Calculated properties

Compound	Space group	Functional	Result
strontium copper neptunium selenide (SrCuNpSe4)	#11	DFT (r2SCAN)	states at the Fermi level per eV per atom of its element (Sr 4d) 0.046; states at the Fermi level per eV per atom of its element (Cu 3d) 0.25; states at the Fermi level per eV per atom of its element (Np 6d) 0.084; states at the Fermi level per eV per atom of its element (Np 5f) 1.27; states at the Fermi level per eV per atom of its element (Se 4p) 0.27
La4Pt2Au intermetallic	#141	DFT (r2SCAN)	states at the Fermi level per eV per atom of its element (La 5d) 1.30; states at the Fermi level per eV per atom of its element (La 4f) 0.15; states at the Fermi level per eV per atom of its element (Pt 5d) 0.13; states at the Fermi level per eV per atom of its element (Au 5d) 0.067
SrPd2In2 intermetallic	#62	DFT (r2SCAN)	states at the Fermi level per eV per atom of its element (Sr 4d) 0.39; states at the Fermi level per eV per atom of its element (Pd 4d) 0.20; states at the Fermi level per eV per atom of its element (In 5s) 0.072; states at the Fermi level per eV per atom of its element (In 5p) 0.61
TiCrGeC	#164	DFT (r2SCAN)	states at the Fermi level per eV per atom of its element (Ti 3d) 0.61; states at the Fermi level per eV per atom of its element (Cr 3d) 0.59; states at the Fermi level per eV per atom of its element (Ge 4s) 0.012; states at the Fermi level per eV per atom of its element (Ge 4p) 0.19; states at the Fermi level per eV per atom of its element (C 2p) 0.039